Computed values

Within HSE03, a (010) thin film of intermetallic TiRh2 (approx. thickness 12 Å, Hf instead of the outermost Ti) is found to have a work function of 4.70 eV.
A (110)-oriented surface of lithium copper silicide (LiCu2Si) [Fm-3m, cubic] (LiCu2Si termination above LiCu2Si) was studied in r2SCAN, where its work function equals 4.14 eV.